Computed values

[r2SCAN+rVV10 with HSE06 band edges] aluminum nitride (10-10) deposited on Na2PtO2(011): ΔEv (film relative to the substrate) = 0.201 eV, ΔEc (film relative to the substrate) = 2.66 eV
[HSE06] Si2S3O [C2]: lowest optical-branch frequency at the BZ center (negative for an imaginary mode) = 102.2 cm^-1